Pd9Au2Ag (P4/mmm)
functional: N12
D(E) averaged from about 0.4 eV below to about 0.4 eV above E$_F$: 1.239 states/eV per atom